r2SCAN predicts that La3 Sn7 [Cmmm, no. 65] has a shear modulus of 29.6 GPa, a Young's modulus of 75.3 GPa, a Poisson ratio of 0.27, a density of 7.18 g/cm³, a hydrostatic bulk modulus of 53.5 GPa and a universal anisotropy index of 0.69. r2SCAN gives Au1 In1 Sm1 [P$\bar{6}$2m, no. 189] a shear modulus of 37.6 GPa, a Young's modulus of 99.1 GPa, a Poisson ratio of 0.32, a density of 10.8 g/cm³, a hydrostatic bulk modulus of 90.1 GPa and a universal anisotropy index of 1.8. r2SCAN predicts that Au11 La1 Pd1 [C2/m, no. 12] has a shear modulus of 24.6 GPa, a Young's modulus of 69.4 GPa, a Poisson ratio of 0.41, a density of 16.1 g/cm³, a hydrostatic bulk modulus of 129 GPa and a universal anisotropy index of 0.74. r2SCAN gives Mg4 Pd5 Sn1 [P4/mmm, no. 123] a shear modulus of 24.7 GPa, a Young's modulus of 68.9 GPa, a Poisson ratio of 0.39, a density of 7.65 g/cm³, a hydrostatic bulk modulus of 107 GPa and a universal anisotropy index of 10. r2SCAN+rVV10 gives Al1 Cu1 Na2 P2 [Ibam, no. 72] a shear modulus of 35 GPa and a Young's modulus of 87 GPa. r2SCAN gives Co7 Fe1 [P4/mmm, no. 123] a shear modulus of 89.7 GPa, a Young's modulus of 235 GPa, a Poisson ratio of 0.31, a density of 8.88 g/cm³, a hydrostatic bulk modulus of 207 GPa and a universal anisotropy index of 2.8. r2SCAN gives SrRhAs [P213] a shear modulus of 20.0 GPa, a Young's modulus of 55.6 GPa, a Poisson ratio of 0.39, a density of 6.34 g/cm³, a hydrostatic bulk modulus of 82.8 GPa and a universal anisotropy index of 1.9. r2SCAN+U gives Sr3Mn2VO9 [P2/c] a shear modulus of 86.9 GPa, a Young's modulus of 220 GPa, a Poisson ratio of 0.26, a density of 5.50 g/cm³, a hydrostatic bulk modulus of 153 GPa and a universal anisotropy index of 0.86. r2SCAN predicts that Al3 Ir1 Zr2 [R$\bar{3}$m, no. 166] has a shear modulus of 99.2 GPa, a Young's modulus of 245 GPa, a Poisson ratio of 0.24, a density of 7.41 g/cm³, a hydrostatic bulk modulus of 155 GPa and a universal anisotropy index of 0.02. r2SCAN+U predicts that SnNbMoO6 [P42nm] has a shear modulus of 88.4 GPa, a Young's modulus of 233 GPa, a Poisson ratio of 0.32, a density of 6.17 g/cm³, a hydrostatic bulk modulus of 212 GPa and a universal anisotropy index of 2.2. r2SCAN predicts that Ca1 La3 Mg2 [P4/mmm, no. 123] has a shear modulus of 18.3 GPa, a Young's modulus of 45.0 GPa, a Poisson ratio of 0.23, a density of 4.05 g/cm³, a hydrostatic bulk modulus of 27.6 GPa and a universal anisotropy index of 2.0. r2SCAN predicts that Cs1 O4 P1 Sr1 [P2$_{1}$/m, no. 11] has a shear modulus of 7 GPa and a Young's modulus of 21 GPa. r2SCAN+rVV10 predicts that As4 Be1 Cd1 Sn2 [I$\bar{4}$2m, no. 121] has a shear modulus of 35.2 GPa, a Young's modulus of 89.4 GPa, a Poisson ratio of 0.27, a density of 5.53 g/cm³, a hydrostatic bulk modulus of 64.5 GPa and a universal anisotropy index of 0.56. r2SCAN+rVV10 gives CdSnSCl2 [Cmcm] a shear modulus of 15.9 GPa, a Young's modulus of 40.6 GPa, a Poisson ratio of 0.28, a density of 4.50 g/cm³, a hydrostatic bulk modulus of 27.9 GPa and a universal anisotropy index of 0.94. Experiment gives CdSnSCl2 (orthorhombic) a density of 4.491 g/cm³ (calculated from X-ray cell). r2SCAN predicts that Al2 As4 Se1 Sn1 Zn2 [I$\bar{4}$m2, no. 119] has a shear modulus of 35 GPa and a Young's modulus of 89 GPa. r2SCAN gives F6 K2 Na1 Tl1 [Fm$\bar{3}$m, no. 225] a shear modulus of 21.1 GPa, a Young's modulus of 54.6 GPa, a Poisson ratio of 0.29, a density of 4.24 g/cm³, a hydrostatic bulk modulus of 43.6 GPa and a universal anisotropy index of 0.96.